Computed values

Task: estimate the r2SCAN with HSE06 band edges result for N on S's site in Cd3BeS4 (I-42m) (in the growth that favours it most).
Answer: formation energy with Fermi level in mid gap 2.86 eV

Q: What does r2SCAN with HSE06 band edges give for a S-on-Zn antisite in rhombohedral ordered ZnSe0.5S0.5 (No. 160) (Wyckoff site 3a, (x, y, z) = (0, 0, 0), atomic chemical potentials minimizing the defect formation energy) (remark: further charges may be stable)?
A: The formation energy with Fermi level in mid gap is 2.60 eV.

Q: What does r2SCAN+rVV10 with HSE06 band edges give for a Hg-on-Mg antisite in cubic ordered Mg0.75Hg0.25Te (No. 215) (growth conditions most conducive to defect formation)?
A: The formation energy with Fermi level in mid gap is 0.03 eV.

Q: What does r2SCAN with HSE06 band edges give for Ni replacing As in orthorhombic Ag3AsS4 (No. 31) (growth conditions most conducive to defect formation)?
A: The formation energy with Fermi level in mid gap is 1.88 eV.

Task: estimate the r2SCAN with HSE06 band edges result for Tm on Tb's site in TbErAg2Se4 (Cmm2) (in the growth that favours it most).
Answer: formation energy with Fermi level in mid gap 0.02 eV

Q: What does r2SCAN with HSE06 band edges give for interstitial O in tetragonal ordered Sr0.5Ca0.5O (No. 141) (growth conditions most conducive to defect formation)?
A: The formation energy with Fermi level in mid gap is 1.68 eV.

Q: What does r2SCAN with HSE06 band edges give for Si replacing N in tetragonal CN2Zn (No. 122) (chemical potentials set by the host's decomposition products) (remark: further charges may be stable)?
A: The formation energy with Fermi level in mid gap is 6.65 eV.

Q: What does r2SCAN with HSE06 band edges give for Mn replacing Zr in monoclinic Bi2O6PdZr (No. 5) (growth conditions most conducive to defect formation) (remark: further charges may be stable; Its formation energy is below zero at every Fermi level, so either the crystal takes up this defect in bulk, or a competing phase that would limit it isn't listed)?
A: The formation energy with Fermi level in mid gap is -0.39 eV.

Q: What does r2SCAN+rVV10 with HSE06 band edges give for Ge on Sb's site in RbSb2 (C2/m) (site 4i at 0.1 0 0.61, in the growth that favours it most)?
A: The formation energy with Fermi level in mid gap is 0.27 eV.

Task: estimate the r2SCAN with HSE06 band edges result for Eu replacing Ag in tetragonal AgGaS2 (growth conditions most conducive to defect formation) (remark: further charges may be stable).
Answer: formation energy with Fermi level in mid gap 1.21 eV

Task: estimate the r2SCAN with HSE06 band edges result for a Si monovacancy in monoclinic ordered ZnSiAs1.5P0.5 (No. 5) (growth conditions most conducive to defect formation).
Answer: formation energy with Fermi level in mid gap 2.18 eV

Task: estimate the r2SCAN with HSE06 band edges result for Al on Si's site in Fe2TiSi (Fm-3m) (in the growth that favours it most).
Answer: formation energy with Fermi level in mid gap -0.35 eV

Q: What does r2SCAN with HSE06 band edges give for interstitial O in alpha-Mg2O7V2 (growth conditions most conducive to defect formation)?
A: The formation energy with Fermi level in mid gap is 2.61 eV.

Task: estimate the r2SCAN with HSE06 band edges result for S replacing P in monoclinic Ca3P14Si8 (No. 14) (4e site, x = 0.41, y = 0.1, z = 0.29, in the growth limit that most favours the defect) (remark: further charges may be stable).
Answer: formation energy with Fermi level in mid gap 1.79 eV

Task: estimate the r2SCAN with HSE06 band edges result for Cd replacing Ag in triclinic Ag2O7W2 (No. 2) (chemical potentials from equilibrium with the compound's decomposition products, position 2i, (x, y, z) = (0.22, 0.21, 0.25)).
Answer: formation energy with Fermi level in mid gap 1.03 eV

Q: What does r2SCAN with HSE06 band edges give for Mg replacing La in tetragonal BaLa2S5Zn (No. 140) (growth conditions most conducive to defect formation)?
A: The formation energy with Fermi level in mid gap is 0.86 eV.